r2SCAN meta-GGA gives Pb2Cu2LaCa (P-3m1, #164) a volume of the conventional unit cell of 147.5 Å³ and a number of atoms in the cell of 6.
r2SCAN+rVV10 gives Eu2SeBr2 (P-3m1) a unit cell volume (Z = 1) of 160.7 Å³.
PET-MAD-S 1.6 (machine-learned potential) gives Hg3Cd5Te8 (Cm, #8) a unit cell volume (32 atoms) of 1130 Å³.
optB88-vdW predicts that Ba4B11O20F (Cmc21, #36) has a unit-cell volume of 1748 Å³ and a number of formula units Z of 4.
r2SCAN meta-GGA predicts that Nb3C3Sb (I4/mmm, #139) has a unit cell volume (84 atoms) of 1185 Å³.
vdW-DF3-opt2 predicts that Sc2NCl2 (P-3m1, #164) has a cell volume (Z = 1) of 84.40 Å³.
GGA-PBEsol predicts that NiFe4 (C2/m, #12) has a unit cell volume of 111.1 Å³ and a number of formula units Z of 2.
r2SCAN+rVV10 gives P2SeS2 (C2, #5) a unit cell volume of 477.0 Å³, a number of atoms in the cell of 20 and a volume per atom of 23.85 Å³.
r2SCAN meta-GGA predicts that SnSr3OSe4 (Pca21, #29) has a conventional cell volume of 968.8 Å³ and a number of atoms in the cell of 36.
HSE06 hybrid DFT gives Al2Zn2Y (Fmmm, #69) a unit cell volume (20 atoms) of 369.9 Å³.
PET-OMat-S (machine-learned potential) gives SnPbSeTe (P4/mmm, #123) a cell volume of 127.4 Å³ and a number of formula units Z of 1.
MACE-MPA-0 (machine-learned potential) predicts that Pb3SSe2 (P-3m1, #164) has a volume of the conventional unit cell (6 atoms) of 175.4 Å³.